{"formula": "a-LaTaNbOx (La:Ta:Nb = 40:36:24)", "xc": "r²SCAN with HSE06's shift", "remark": "a learned potential made the glass", "calculated Tauc gap [eV]": 4.716, "refractive index at 633 nm": 2.072}
{"formula": "a-Ge–Te–Se (13 at.% Ge, 69 at.% Te and 18 at.% Se)", "xc": "r²SCAN with HSE06's shift", "remark": "a learned potential made the glass; this method failed a lab check: Tauc gap, between like materials", "calculated Tauc gap [eV]": 0.580}